Calculated properties

At the LDA level, ScPd [Pm3̄m] shows a cell volume V (2 atoms) of 33.63 Å³ and a volume per atom of 16.81 Å³. According to HSE03, Sn2GePb5 [Cmm2] has a cell volume V (16 atoms) of 603.9 Å³.